First-principles data

- VO(OH)2 [Imm2]: r²SCAN+U+rVV10 (remark: the magnetic order is undecided) total magnetic moment per formula unit 0.00 μB
- SrHf20Se12 [P21/m]: r2SCAN net magnetic moment per formula unit 0.00 μB
- GaAlTeO6 [P42nm]: r2SCAN net moment 0.00 μB per formula unit
- Li₂ZrTeO₆ [R3, rhombohedral]: r2SCAN magnetic moment 0.00 μB/formula unit
- Mo₂SeS₃ [P3m1, trigonal]: r²SCAN+rVV10 total magnetic moment 0.00 μB per formula unit
- Cu2ZnSnSeS3 [P1]: HSE06 total magnetic moment 0.00 μB/formula unit
- Cs₇SrHg₄Ge₄Te₁₆ [P1, triclinic]: HSEsol total magnetic moment 0.00 μB per formula unit
- Ta₂NbCo₃Si₃ [Imm2, orthorhombic]: r2SCAN magnetic moment 0.00 μB per formula unit
- Pd₂RhTe₂ [P3̄m1, trigonal]: r²SCAN+rVV10 total magnetic moment per formula unit 0.00 μB
- Co₂Cu₃Pt₃ [Pm, monoclinic]: LDA (remark: another spin order may be lower) net moment 3.97 μB/formula unit
- SrPbO₂ [P2₁/m, monoclinic]: r²SCAN+rVV10 magnetic moment 0.00 μB/formula unit
- SrCu₂B₂O₆ [I4/mcm, tetragonal]: PBE (remark: not the ground state) magnetic moment 2.00 μB per formula unit
- CrPd₅Cu₄ [P4/mmm, tetragonal]: r2SCAN total magnetic moment 0.00 μB/formula unit
- In2Sn7 [R-3m]: r2SCAN total magnetic moment per formula unit 0.00 μB
- Pb₂VMoO₆ [P2₁/c, monoclinic]: r²SCAN+U total spin moment 0.00 μB/formula unit
- NpSi₃ [P4/mmm, tetragonal]: PBEsol+D3(BJ) net moment per formula unit 0.00 μB